Ca4VMn2O10 (I4/mmm) was studied in PBE+U, where its unit cell volume equals 394.4 Å³ and its number of atoms in the cell equals 34.

tetragonal spinel lithium manganate was studied in DFT-r2SCAN, where its unit cell volume (28 atoms) equals 275.8 Å³.